{"compound": "La₄Cu₄As₃P", "space_group": "Imm2", "method": "PET-OMat-S (machine-learned potential)", "conventional cell volume [Å³]": 509.5, "number of atoms in the cell": 24, "volume per atom [Å³]": 21.23}
{"compound": "Ag₃WO₃F₃", "space_group": "R3", "method": "HSE06", "conventional cell volume (hexagonal axes) [Å³]": 446.4, "number of atoms in the cell": 30}
{"compound": "RuAlO3", "space_group": "R-3", "method": "r²SCAN", "conventional cell volume (hexagonal axes) [Å³]": 288.2, "number of atoms in the cell": 30}
{"compound": "La₄FeSb₂S₁₀", "space_group": "Pbcm", "method": "r²SCAN+D3", "conventional cell volume [Å³]": 1517, "number of atoms in the cell": 68}